Calculated properties

| Formula | Space group | Case | Functional | Magnetic moment [μB per atom] | measured |
|---|---|---|---|---|---|
| Cr2IrSe5 | P2_1/m | - | r²SCAN+rVV10 | 0.00 | - |
| La6SbO12 | R-3 | - | r2SCAN | 0.05 | - |
| Fe5Ni3 | R32 | - | PBEsol | 1.88 | Fe0.625Ni0.375 (alloy): saturation moment per atom = 1.914 μB (2 K, mean moment, mainly fcc) |
| AgBaF6Li | P312 | - | r2SCAN | 0.00 | - |
| AlFe2Zr6 | Immm | - | r2SCAN | 0.00 | - |
| Ni2O6Y | P-31m | - | WC | 0.07 | - |
| FeNiPt | I4mm | +2.4% (110) biaxial strain | r2SCAN | 1.39 | - |
| Ni5Sn | Cmmm | - | N12 | 0.01 | - |
| YNiO3 | P63cm | - | r²SCAN+U | 0.00 | - |
| AlSnTi6 | P-6m2 | - | r2SCAN | 0.00 | - |
| CrGe6Pt5 | P2_1/m | - | r2SCAN | 0.00 | - |
| Sn3SrTi | P6_3/mmc | - | r2SCAN | 0.00 | - |